{"compound": "BiNi2Te3", "space_group": "P-3m1", "method": "r2SCAN+rVV10", "energy above the convex hull [meV/atom]": 16, "E_coh [eV per atom]": 3.52, "density of states at the Fermi level [per eV per atom]": 0.58, "bare electronic specific heat coefficient γ [mJ/(mol K²)]": 8.22, "density ρ [g/cm3]": 8.50, "DFT+SOC formation energy [eV per atom]": -0.208}